DFT results

Al2Ni2TaHf (Cmc21) was studied in r²SCAN, where its unit cell volume (Z = 4) equals 347.5 Å³.
AuRb5O2Se (P4/mmm) was studied in r²SCAN+rVV10, where its volume of the unit cell (Z = 1) equals 284.6 Å³.
Within GGA-PBE, CuLa3GeSe7 (P63) is found to have a unit cell volume (Z = 2) of 628.1 Å³.
C4H11AuBIN2 (P-1) was studied in r²SCAN+rVV10, where its unit cell volume (Z = 2) equals 455.2 Å³.